{"compound": "rhombohedral ZrNb2Mo3Co7", "space_group": "R3m", "method": "r2SCAN", "remark": "doubtful", "conventional cell volume (hexagonal axes) [Å³]": 533.4, "number of formula units Z": 3}
{"compound": "RbPbLaCl6", "space_group": "P-31c", "method": "r²SCAN+rVV10", "conventional cell volume [Å³]": 634.0, "number of atoms in the cell": 18}
{"compound": "MnFeF5", "space_group": "C2/m", "method": "r²SCAN+U", "conventional cell volume [Å³]": 412.7, "number of formula units Z": 4, "volume per atom [Å³]": 14.74}
{"compound": "rhombohedral BaSrO2", "space_group": "R-3m", "method": "r²SCANh", "conventional cell volume (hexagonal axes) [Å³]": 228.7, "number of formula units Z": 3, "volume per atom [Å³]": 19.06}
{"compound": "fcc iridium", "method": "PBE", "conventional cell volume (4 atoms) [Å³]": 58.05}
{"compound": "SnSi4C5", "space_group": "P3m1", "method": "r2SCAN", "conventional cell volume (10 atoms) [Å³]": 114.2}
{"compound": "Y2AgSi", "space_group": "Amm2", "method": "HSE06", "conventional cell volume [Å³]": 191.3, "number of formula units Z": 2}
{"compound": "orthorhombic Zr2Nb4FeAs2", "space_group": "Amm2", "method": "PBEsol", "conventional cell volume [Å³]": 305.2, "number of atoms in the cell": 18, "volume per atom [Å³]": 16.95}
{"compound": "rhombohedral FeNi", "space_group": "R-3m", "method": "MEAM (force field)", "conventional cell volume (hexagonal axes, 6 atoms) [Å³]": 68.78}
{"compound": "cubic Zr3TcH8", "space_group": "Pm-3m", "method": "r2SCAN", "conventional cell volume (Z = 1) [Å³]": 101.9}
{"compound": "rhombohedral Ba2CaC6O6N6", "space_group": "R-3", "method": "r2SCAN", "conventional cell volume (hexagonal axes) [Å³]": 778.7, "number of formula units Z": 3, "volume per atom [Å³]": 12.36}
{"compound": "orthorhombic La2In2O2Se3S", "space_group": "Pmc21", "method": "HISS", "conventional cell volume (Z = 2) [Å³]": 424.8}
{"compound": "monoclinic Sr2CN2ClBr", "space_group": "Cm", "method": "PBEsol", "conventional cell volume (Z = 2) [Å³]": 301.0}
{"compound": "orthorhombic Ba2LiO3", "space_group": "Immm", "method": "r2SCAN", "conventional cell volume [Å³]": 206.5, "number of formula units Z": 2}
{"compound": "monoclinic HfZr3Se4S4", "space_group": "C2", "method": "LDA", "conventional cell volume [Å³]": 556.8, "number of atoms in the cell": 24}
{"compound": "Ag2HgGeO4", "space_group": "Fmm2", "method": "r2SCAN", "conventional cell volume [Å³]": 489.6, "number of formula units Z": 4, "volume per atom [Å³]": 15.30}
{"compound": "tetragonal Ti2Cu", "space_group": "I4/mmm", "method": "r2SCAN", "conventional cell volume [Å³]": 91.20, "number of atoms in the cell": 6, "volume per atom [Å³]": 15.20}
{"compound": "AgNiHfF7", "space_group": "Cmcm", "method": "PBE+U", "conventional cell volume (Z = 4) [Å³]": 561.6}
{"compound": "triclinic Cu3Ag17", "space_group": "P1", "method": "r2SCAN", "conventional cell volume (Z = 1) [Å³]": 329.4, "volume per atom [Å³]": 16.47}
{"compound": "orthorhombic TaTiN2", "space_group": "Pmc21", "method": "PET-OMAD-S (machine-learned potential)", "conventional cell volume (8 atoms) [Å³]": 99.02}
{"compound": "orthorhombic YPd6In5", "space_group": "Cmmm", "method": "r2SCAN", "conventional cell volume [Å³]": 433.0, "number of atoms in the cell": 24}
{"compound": "Ca4LaY3Ir4Zn4", "space_group": "C2", "method": "r2SCAN", "conventional cell volume (Z = 2) [Å³]": 745.6}
{"compound": "orthorhombic La3GaTe2", "space_group": "Fddd", "method": "HSE06", "conventional cell volume (96 atoms) [Å³]": 3194, "volume per atom [Å³]": 33.27}
{"compound": "tetragonal LaCeO2Te", "space_group": "I4mm", "method": "r2SCAN", "conventional cell volume [Å³]": 220.2, "number of atoms in the cell": 10, "volume per atom [Å³]": 22.02}
{"compound": "rhombohedral barium hexafluoroiridate(IV)", "space_group": "R-3", "method": "r2SCAN", "conventional cell volume (hexagonal axes, Z = 3) [Å³]": 343.4, "volume per atom [Å³]": 14.31}
{"compound": "monoclinic La6AgAuO12", "space_group": "C2/m", "method": "SevenNet-0 (machine-learned potential)", "conventional cell volume [Å³]": 633.6, "number of formula units Z": 2}
{"compound": "hexagonal La5Bi3", "space_group": "P63/mcm", "method": "r2SCAN", "conventional cell volume [Å³]": 552.8, "number of formula units Z": 2}
{"compound": "monoclinic WNbV2C3", "space_group": "Cm", "method": "PBEsol", "conventional cell volume [Å³]": 148.0, "number of formula units Z": 2, "volume per atom [Å³]": 10.57}
{"compound": "Pd9AuZn2", "space_group": "P4/mmm", "method": "r2SCAN", "conventional cell volume (Z = 1) [Å³]": 178.1}
{"compound": "monoclinic Hg2Cd2ZnTe5", "space_group": "C2", "method": "r²SCAN+rVV10", "conventional cell volume [Å³]": 664.2, "number of formula units Z": 2}
{"compound": "monoclinic KCN5O2", "space_group": "Cc", "method": "PBEsol", "conventional cell volume (Z = 4) [Å³]": 504.0, "volume per atom [Å³]": 14.00}
{"compound": "trigonal Mg2Cu4S3Se3", "space_group": "P3m1", "method": "BLYP", "conventional cell volume [Å³]": 272.1, "number of formula units Z": 1, "volume per atom [Å³]": 22.68}